Calculated properties

ScAgBaTe3 (space group Cmcm) was studied in r2SCAN+rVV10, where its mean phonon frequency (Ag) equals 89 cm-1, its mean phonon frequency (Ba) equals 76 cm-1, its mean phonon frequency (Sc) equals 152 cm-1 and its mean phonon frequency (Te) equals 99 cm-1. Within r²SCAN, LaAlO3 (LAO) (space group Cmcm) is found to have a mean phonon frequency (La) of 134 cm-1, a mean phonon frequency (Al) of 490 cm-1 and a mean phonon frequency (O) of 432 cm-1. Pt3CdO6 (space group Cmmm) was studied in r²SCAN, where its mean phonon frequency (Cd) equals 135 cm-1, its mean phonon frequency (Pt) equals 189 cm-1 and its mean phonon frequency (O) equals 521 cm-1. Within r²SCAN, Heusler AlVFe2 is found to have a mean phonon frequency (Fe) of 265 cm-1, a mean phonon frequency (V) of 267 cm-1 and a mean phonon frequency (Al) of 364 cm-1. Within r²SCAN, BiSr3O6 (space group R-3) is found to have a mean phonon frequency of 251 cm-1, a Debye temperature of the mean phonon frequency of 482 K, a widest phonon gap of 66 cm-1, a zero point energy of 46.7 meV/atom and an isochoric specific heat at 298 K of 0.380 J/(g K). A-type lutetia was studied in r²SCAN, where its mean phonon frequency (Lu) equals 136 cm-1 and its mean phonon frequency (O) equals 420 cm-1. Y5Si4 (space group P21/c) was studied in r²SCAN, where its mean phonon frequency (Y) equals 134 cm-1 and its mean phonon frequency (Si) equals 240 cm-1. Within r2SCAN+rVV10, ordered In0.5Al0.5S (space group C2/m) is found to have a mean phonon frequency of 230 cm-1, a Debye temperature of the mean phonon frequency of 441 K, a widest phonon gap of 22 cm-1, a zero point energy of 42.7 meV/atom and an isochoric specific heat at 298 K of 0.425 J/(g K).